Computed values

[DFT-PBEsol] ordered ZnS₀.₅Se₀.₅ (space group P4̄m2), +4.5% biaxial strain in the (001) plane: lowest optical phonon at the zone centre (negative if imaginary) = 80.12 cm⁻¹
[DFT-PBEsol] Cd₃SnS₄ (space group P4/mmm) (remark: without LO-TO splitting): highest zone-center phonon frequency = 257 cm-1
[r2SCAN+rVV10] Ba₂TaS₄ (space group I4/mmm): least plasma energy over polarisations = 1.97 eV, share of sunlight that a flat surface absorbs = 70 %, plasmonic quality −ε1/ε2 at 633 nm = 0.00, reflectance at 633 nm = 22 %
[DFT-PBE] HfTiSi (space group R3m) (remark: doubtful: it includes the strain energy of another functional's geometry): formation energy = -0.20 eV/atom
[WC] lithium niobite (LiNbO₂), +1.5% biaxial strain in the (0001) plane, other dimensions held: theoretical smallest direct gap = 1.580 eV
[DFT-r2SCAN] CsFeCrO₄ (space group P6₃): volume = 18.2 Å³/atom
[DFT-r2SCAN] Sr₂NbMoO₆ (space group C2): formation energy = -2.90 eV/atom
[DFT-r2SCAN] Ni2CoGaSe4 (space group Cm): formation energy = -0.39 eV/atom